First-principles data

## Na2CuMgCl5 (Cmc2_1)
DFT-r2SCAN results
conventional cell volume: 773.6 Å³
number of atoms in the cell: 36

## LuTaN2O (Ima2)
DFT-r2SCAN results
conventional cell volume: 242.1 Å³
number of atoms in the cell: 20

## V5Si3 (I4/mcm)
DFT-r2SCAN results
conventional cell volume: 410.6 Å³
number of formula units Z: 4

## SnO (Fm-3m)
DFT-PBE results
conventional cell volume: 134.1 Å³
number of atoms in the cell: 8
volume per atom: 16.76 Å³

## Nb3Ru4Zn (R-3m)
N12 results
conventional cell volume (hexagonal axes): 359.3 Å³
number of formula units Z: 3

## Ga6O (R-3m)
DFT-PBEsol results
conventional cell volume (hexagonal axes): 856.7 Å³
number of atoms in the cell: 42
volume per atom: 20.40 Å³

## MgNiMn2O6 (R3)
DFT-PBE results
conventional cell volume (hexagonal axes, Z = 3): 290.1 Å³

## LaAl4AgS8 (R3m)
DFT-HSE06 results
conventional cell volume (hexagonal axes, 42 atoms): 859.8 Å³

## W4VRu (P4/mmm)
DFT-PBEsol results
conventional cell volume (Z = 1): 89.46 Å³
volume per atom: 14.91 Å³

## WMo3N4 (Cmce)
PET-MAD-S 1.6 (machine-learned potential) results
remark: doubtful: the cells may differ in a second way, such as a distortion that only some of them made, so their differences needn't come from the stated change
conventional cell volume (32 atoms): 319.5 Å³

## LuMg2La (Fm-3m)
PET-OMat-S (machine-learned potential) results
conventional cell volume: 455.5 Å³
number of atoms in the cell: 16

## Ca4ZnO5 (R-3m)
DFT-r2SCAN results
conventional cell volume (hexagonal axes, 30 atoms): 385.5 Å³

## LaPdTl (P-62m)
DFT-r2SCAN results
conventional cell volume: 221.7 Å³
number of atoms in the cell: 9
volume per atom: 24.63 Å³

## GaAl2N2As (P3m1)
vdW-DF2 results
conventional cell volume: 180.9 Å³
number of atoms in the cell: 12

## LaSc3O5 (Cmcm)
DFT-r2SCAN results
conventional cell volume: 446.4 Å³
number of atoms in the cell: 36

## beta-PtBr2
r²SCAN+rVV10 results
conventional cell volume (hexagonal axes, 54 atoms): 1456 Å³